Simulation summary

cubic Si19C4 (space group P-43n) / DFT (r2SCAN) / heat of formation 0.2 eV atom⁻¹
Ca3Ni6PtB2 (space group R-3m) / DFT (r2SCAN) (remark: metallic, and in good metals electrons carry most of the heat) / B/G ratio 2.00 / speed of longitudinal sound waves 5.42 km s⁻¹ / shear wave velocity 2.97 km s⁻¹ / mean sound speed 3.31 km s⁻¹ / T_Debye 413 K / minimum lattice thermal conductivity 1.1 W/mK
rutile niobium dioxide / rev-vdW-DF2 / density of states within about 0.2 eV of the Fermi energy 0.532 states/eV per atom
Mg2CdSeS2 (space group Cmc21), Mg on Cd's site, in the growth that favours it most / r²SCAN+rVV10 with HSE06 band edges (remark: Its formation energy is below zero at every Fermi level, so either the crystal takes up this defect in bulk, or a competing phase that would limit it isn't listed) / formation energy at the VBM for charge state 0 -0.12 eV